At the Boltzmann equation in PET-MAD, on a structure that the potential relaxed and DFT didn't level, AgAsS2 [R-3] (temperature: 300) shows a share of the lattice thermal conductivity that is tunnelling between modes at 300 K by the Boltzmann equation in a learned potential of 31.77 %, a share of the heat-carrying phonons' scattering that is by four-phonon collisions at 300 K by the Boltzmann equation in a learned potential of 14.5 %, a free path beyond which half of the heat is carried at 300 K by the Boltzmann equation in a learned potential of 20.2 nm, a lattice thermal conductivity along a at 300 K by the Boltzmann equation in a learned potential of 0.53 W/(m K), a lattice thermal conductivity along b at 300 K by the Boltzmann equation in a learned potential of 0.53 W/(m K) and a lattice thermal conductivity along c at 300 K by the Boltzmann equation in a learned potential of 0.39 W/(m K).
According to Boltzmann equation in PET-MAD, on a structure that the potential relaxed and DFT didn't, Be2B2O5 [Ima2] (temperature: 300) has a share of the lattice thermal conductivity that is tunnelling between modes at 300 K by the Boltzmann equation in a learned potential of 1.89 %, a share of the heat-carrying phonons' scattering that is by four-phonon collisions at 300 K by the Boltzmann equation in a learned potential of 11.0 %, a free path beyond which half of the heat is carried at 300 K by the Boltzmann equation in a learned potential of 47.2 nm, a lattice thermal conductivity along a at 300 K by the Boltzmann equation in a learned potential of 11.81 W/(m K), a lattice thermal conductivity along b at 300 K by the Boltzmann equation in a learned potential of 23.49 W/(m K) and a lattice thermal conductivity along c at 300 K by the Boltzmann equation in a learned potential of 33.87 W/(m K).
At the Boltzmann equation in PET-OMat, on a structure that the potential relaxed and DFT didn't level, MoSm6O12 [R-3] (temperature: 300) shows a share of the lattice thermal conductivity that is tunnelling between modes at 300 K by the Boltzmann equation in a learned potential of 16.07 %, a share of the heat-carrying phonons' scattering that is by four-phonon collisions at 300 K by the Boltzmann equation in a learned potential of 7.7 %, a free path beyond which half of the heat is carried at 300 K by the Boltzmann equation in a learned potential of 39.7 nm, a lattice thermal conductivity along a at 300 K by the Boltzmann equation in a learned potential of 2.76 W/(m K), a lattice thermal conductivity along b at 300 K by the Boltzmann equation in a learned potential of 2.76 W/(m K) and a lattice thermal conductivity along c at 300 K by the Boltzmann equation in a learned potential of 3.08 W/(m K).
At the Boltzmann equation in PET-MAD, on a structure that the potential relaxed and DFT didn't level, Hf2CN4 [P-3m1] (temperature: 300) shows a share of the lattice thermal conductivity that is tunnelling between modes at 300 K by the Boltzmann equation in a learned potential of 4.50 %, a share of the heat-carrying phonons' scattering that is by four-phonon collisions at 300 K by the Boltzmann equation in a learned potential of 17.5 %, a free path beyond which half of the heat is carried at 300 K by the Boltzmann equation in a learned potential of 18.1 nm, a lattice thermal conductivity along a at 300 K by the Boltzmann equation in a learned potential of 4.62 W/(m K), a lattice thermal conductivity along b at 300 K by the Boltzmann equation in a learned potential of 4.62 W/(m K) and a lattice thermal conductivity along c at 300 K by the Boltzmann equation in a learned potential of 4.28 W/(m K).
At the Boltzmann equation in PET-MAD, on a structure that the potential relaxed and DFT didn't level, NbCu3TeSe3 [R3m] (temperature: 300) shows a share of the lattice thermal conductivity that is tunnelling between modes at 300 K by the Boltzmann equation in a learned potential of 1.26 %, a share of the heat-carrying phonons' scattering that is by four-phonon collisions at 300 K by the Boltzmann equation in a learned potential of 10.4 %, a free path beyond which half of the heat is carried at 300 K by the Boltzmann equation in a learned potential of 97.0 nm, a lattice thermal conductivity along a at 300 K by the Boltzmann equation in a learned potential of 5.30 W/(m K), a lattice thermal conductivity along b at 300 K by the Boltzmann equation in a learned potential of 5.30 W/(m K) and a lattice thermal conductivity along c at 300 K by the Boltzmann equation in a learned potential of 5.32 W/(m K).
According to Boltzmann equation in PET-MAD, on a structure that the potential relaxed and DFT didn't, Zr3NbRu8GaSn3 [Pm-3m] (temperature: 300) has a share of the lattice thermal conductivity that is tunnelling between modes at 300 K by the Boltzmann equation in a learned potential of 3.04 %, a share of the heat-carrying phonons' scattering that is by four-phonon collisions at 300 K by the Boltzmann equation in a learned potential of 6.2 %, a free path beyond which half of the heat is carried at 300 K by the Boltzmann equation in a learned potential of 42.7 nm, a lattice thermal conductivity along a at 300 K by the Boltzmann equation in a learned potential of 20.46 W/(m K), a lattice thermal conductivity along b at 300 K by the Boltzmann equation in a learned potential of 20.46 W/(m K) and a lattice thermal conductivity along c at 300 K by the Boltzmann equation in a learned potential of 20.46 W/(m K).
At the Boltzmann equation in PET-MAD, on a structure that the potential relaxed and DFT didn't level, CdCsP [P4/nmm] (temperature: 300) shows a share of the lattice thermal conductivity that is tunnelling between modes at 300 K by the Boltzmann equation in a learned potential of 3.28 %, a share of the heat-carrying phonons' scattering that is by four-phonon collisions at 300 K by the Boltzmann equation in a learned potential of 16.6 %, a free path beyond which half of the heat is carried at 300 K by the Boltzmann equation in a learned potential of 14.1 nm, a lattice thermal conductivity along a at 300 K by the Boltzmann equation in a learned potential of 2.55 W/(m K), a lattice thermal conductivity along b at 300 K by the Boltzmann equation in a learned potential of 2.55 W/(m K) and a lattice thermal conductivity along c at 300 K by the Boltzmann equation in a learned potential of 0.92 W/(m K).
At the Boltzmann equation in PET-MAD, on a structure that the potential relaxed and DFT didn't level, BeGe3O7 [Cmcm] (temperature: 300) shows a share of the lattice thermal conductivity that is tunnelling between modes at 300 K by the Boltzmann equation in a learned potential of 1.60 %, a share of the heat-carrying phonons' scattering that is by four-phonon collisions at 300 K by the Boltzmann equation in a learned potential of 2.8 %, a free path beyond which half of the heat is carried at 300 K by the Boltzmann equation in a learned potential of 80.0 nm, a lattice thermal conductivity along a at 300 K by the Boltzmann equation in a learned potential of 42.26 W/(m K), a lattice thermal conductivity along b at 300 K by the Boltzmann equation in a learned potential of 14.88 W/(m K) and a lattice thermal conductivity along c at 300 K by the Boltzmann equation in a learned potential of 23.61 W/(m K).